DFT results

Formula, Symmetry, Theory, Remark, Magnetic moment per formula unit [μB]
Mn2 N2 Ni3 Pd3, P4mm, r²SCAN, another spin order may be lower, 10.34
Cr1 Cs2 Li2 Se4, Ibam, r2SCAN+rVV10, -, 2.00
Fe5Ga3, Cmmm, r²SCAN, -, 13.05
MgPt2Al4, R-3m, GGA-PBEsol, -, 0.00
Co2Pd2Ag5Sn3, P3m1, GGA-PBEsol, another spin order may be lower, 2.91
Co1 Mn3 Sn4, P4/mmm, MS0, another spin order may be lower, 12.44
Co1 In4 Ni1 Sc6, I4/mmm, WC, "doubtful: a missing or small moment may come from starting with too little spin, or none", 0.00
Ag1 Cd2 Ce1, Fm-3m, r²SCAN, other calculations of this phase find no net moment, 1.11
Co2 Ga1 Nb1, I4/mmm, HSE03, another spin order may be lower, 2.14
Co2 Ru3, P-3m1, HSE06, another spin order may be lower, 4.83
Ca8 Mg1 Zn2, C2/m, r²SCAN, -, 0.12
Mn1 P1 Ru1, Pnma, r²SCAN, -, 0.00
CrAs, P63/mmc, optB88-vdW, other calculations of this phase find no net moment, 2.43
Fe2 Mn1 Ni5, C222, LDA, another spin order may be lower, 10.92
C9 Cs1 Ni3 Th1 Y3, Pmn21, r²SCAN, -, 0.00
Fe3 Mn1 P12 Th1, R-3, r²SCAN, the magnetic order is undecided, 1.00
Mn5 Se8, C2/m, GGA-PBE, another spin order may be lower, 1.83
Mo1 Se1 Te1, R3m, r2SCAN+rVV10, -, 0.00
alpha-AuSe, C2/m, optB86b-vdW, -, 0.00
double perovskite Sr2AlTaO6, -, HSE06, -, 0.00
TiAl, Fd-3m, r2SCAN+SOC, another spin order may be lower, 1.39
Zr6PdZn, Pm-3, r²SCAN, the magnetic order is undecided, 0.69
As1 Co1 Fe2 Te5, P-1, r2SCAN+rVV10, -, 1.00
Np1 Pd2 Si2, I4/mmm, rVV10, not the ground state, 3.75
antifluorite Cu2Te, -, r²SCAN, -, 0.00
Al1 Mo1 S5 Zr1, R3m, r2SCAN+rVV10, -, 0.00
Hg4OF6, P42/nmc, r²SCAN, -, 0.00
Co4 Ge1 Mn3, I4/mmm, r²SCAN, -, 13.02
HfZnP2, P3m1, r²SCAN, -, 0.00
Ga35 N36 Ru1, Cm, r²SCAN, the magnetic order is undecided, 1.00
Fe2 Mn1 Si3, Cmmm, GGA-PBEsol, -, 4.02
Ca4 Ge1 Se5 Y2, C2/m, r²SCAN, -, 0.00